At the isotropic Eliashberg theory in r2SCAN level, ScZrRu2 (#225) shows a r2SCAN superconducting transition temperature from isotropic Eliashberg theory including any spin-orbit correction of 0.0 K.
According to isotropic Eliashberg theory in r2SCAN, L12 MgAl3 has a r2SCAN superconducting transition temperature from isotropic Eliashberg theory including any spin-orbit correction of 0.4 K.
At the Eliashberg theory (on r2SCAN's linear response, with PBEsol's spin-orbit correction) level, V3W (R-3m) (spin-orbit: if heavy) shows a r2SCAN superconducting transition temperature from isotropic Eliashberg theory including any spin-orbit correction of 10.4 K, a Tc (anisotropic Eliashberg, r2SCAN, any SOC correction included) of 10.6 K, an electron-phonon coupling strength from r²SCAN with any correction for spin-orbit interaction of 0.90, a logarithmic average phonon frequency ω_log in r2SCAN, including any spin-orbit correction of 19.0 meV, a linear specific heat coefficient γel (r2SCAN, incl. any SOC correction) of 25.22 mJ/(mol K²) and a r2SCAN London penetration depth λL in the clean limit, including any SOC correction of 40 nm.